BaNi4Sn12 (Im-3); r2SCAN meta-GGA; shear modulus of elasticity: 25.8 GPa; Young modulus: 69.2 GPa; Poisson's ratio ν: 0.34; calculated density: 7.52 g/cm3; hydrostatic bulk modulus: 72.9 GPa; universal elastic anisotropy index: 1.6
BaGa2Si2O8 (C2/c); r2SCAN meta-GGA; shear modulus of elasticity: 32.8 GPa; Young modulus: 87.0 GPa; Poisson's ratio ν: 0.33; calculated density: 3.99 g/cm3; hydrostatic bulk modulus: 82.9 GPa; universal elastic anisotropy index: 0.72
Eu3Ge5 (Cmcm); r2SCAN meta-GGA; shear modulus of elasticity: 38.0 GPa; Young modulus: 91.5 GPa; Poisson's ratio ν: 0.20; calculated density: 7.30 g/cm3; hydrostatic bulk modulus: 51.5 GPa; universal elastic anisotropy index: 0.06
CaEu4O5 (I4/m); r2SCAN meta-GGA; shear modulus of elasticity: 68 GPa; Young modulus: 168 GPa
dichlorodifluoromethane (Fdd2); r2SCAN+rVV10; shear modulus of elasticity: 3.4 GPa; Young modulus: 9.2 GPa; Poisson's ratio ν: 0.33; calculated density: 2.14 g/cm3; hydrostatic bulk modulus: 9.1 GPa; universal elastic anisotropy index: 1.1
Co3Si (Fm-3m); r2SCAN meta-GGA; shear modulus of elasticity: 103 GPa; Young modulus: 267 GPa; Poisson's ratio ν: 0.30; calculated density: 7.99 g/cm3; hydrostatic bulk modulus: 226 GPa; universal elastic anisotropy index: 1.2
CaBiVO5 (Pbca); r2SCAN+U; shear modulus of elasticity: 38 GPa; Young modulus: 98 GPa
Ca5MgSe6 (C2/m); r2SCAN+rVV10; shear modulus of elasticity: 37.4 GPa; Young modulus: 91.6 GPa; Poisson's ratio ν: 0.23; calculated density: 3.89 g/cm3; hydrostatic bulk modulus: 55.6 GPa; universal elastic anisotropy index: 0.24
gamma0-lithium magnesium orthosilicate; r2SCAN meta-GGA; shear modulus of elasticity: 49.8 GPa; Young modulus: 127 GPa; Poisson's ratio ν: 0.27; calculated density: 2.59 g/cm3; hydrostatic bulk modulus: 90.9 GPa; universal elastic anisotropy index: 0.23
Ta5Rh4Pd (P4/mmm); r2SCAN meta-GGA; shear modulus of elasticity: 86.3 GPa; Young modulus: 232 GPa; Poisson's ratio ν: 0.34; calculated density: 15 g/cm3; hydrostatic bulk modulus: 247 GPa; universal elastic anisotropy index: 1.7
Ti4Ir7Ge6 (Im-3m); r2SCAN meta-GGA; shear modulus of elasticity: 96.0 GPa; Young modulus: 252 GPa; Poisson's ratio ν: 0.31; calculated density: 12.7 g/cm3; hydrostatic bulk modulus: 220 GPa; universal elastic anisotropy index: 0.02
Li3YIn4 (R-3m); r2SCAN meta-GGA; shear modulus of elasticity: 12 GPa; Young modulus: 34 GPa
LiCaZn2Ge2 (P-3m1); r2SCAN meta-GGA; shear modulus of elasticity: 35 GPa; Young modulus: 88 GPa
Sc5GeSe5 (C2/m); r2SCAN meta-GGA; shear modulus of elasticity: 50 GPa; Young modulus: 123 GPa
Ti2ReCo (Fm-3m); r2SCAN meta-GGA; shear modulus of elasticity: 104 GPa; Young modulus: 265 GPa
C13H15BrO3 (P21); r2SCAN+rVV10; shear modulus of elasticity: 4.7 GPa; Young modulus: 12.3 GPa; Poisson's ratio ν: 0.32; calculated density: 1.61 g/cm3; hydrostatic bulk modulus: 9.7 GPa; universal elastic anisotropy index: 4.1
ZnSnSbP (Cc); r2SCAN+rVV10; shear modulus of elasticity: 34.3 GPa; Young modulus: 86.8 GPa; Poisson's ratio ν: 0.26; calculated density: 5.31 g/cm3; hydrostatic bulk modulus: 61.3 GPa; universal elastic anisotropy index: 0.55
Ti2Pt2AlSb (I-42d); r2SCAN meta-GGA; shear modulus of elasticity: 65.9 GPa; Young modulus: 172 GPa; Poisson's ratio ν: 0.31; calculated density: 9.33 g/cm3; hydrostatic bulk modulus: 151 GPa; universal elastic anisotropy index: 0.20
BaRh3Si2 (Imma); r2SCAN meta-GGA; shear modulus of elasticity: 76 GPa; Young modulus: 195 GPa
ZrTi2CuN (P4/mmm); r2SCAN meta-GGA; shear modulus of elasticity: 86.1 GPa; Young modulus: 221 GPa; Poisson's ratio ν: 0.28; calculated density: 5.99 g/cm3; hydrostatic bulk modulus: 168 GPa; universal elastic anisotropy index: 0.51
Sc2Rh3Zn (P-3m1); r2SCAN meta-GGA; shear modulus of elasticity: 67.2 GPa; Young modulus: 177 GPa; Poisson's ratio ν: 0.32; calculated density: 8.40 g/cm3; hydrostatic bulk modulus: 161 GPa; universal elastic anisotropy index: 0.02
Cs3MnI6 (P21/c); r2SCAN+U+rVV10; shear modulus of elasticity: 6 GPa; Young modulus: 14 GPa
Hf2ZrPd9 (P4/mmm); r2SCAN meta-GGA; shear modulus of elasticity: 85.4 GPa; Young modulus: 223 GPa; Poisson's ratio ν: 0.31; calculated density: 12.3 g/cm3; hydrostatic bulk modulus: 193 GPa; universal elastic anisotropy index: 0.23
Mg4CoSn (Immm); r2SCAN meta-GGA; shear modulus of elasticity: 19.5 GPa; Young modulus: 51.8 GPa; Poisson's ratio ν: 0.33; calculated density: 3.70 g/cm3; hydrostatic bulk modulus: 48.9 GPa; universal elastic anisotropy index: 4.4